Calculations on electrons in delafossite CuRhO2 (space group R-3m) with HSE06+SOC yield a highest power factor over relaxation time (300 K) of 21 ×10¹⁰ W/(m K² s), a highest power factor over relaxation time (600 K) of 57 ×10¹⁰ W/(m K² s) and a highest power factor over relaxation time (900 K) of 99 ×10¹⁰ W/(m K² s).
With DFT-r2SCAN, we obtain for ZnGaAl6 (space group P4/mmm) an interband ε2 (3 eV) of 7.2 and an interband ε2 (5 eV) of 1.3.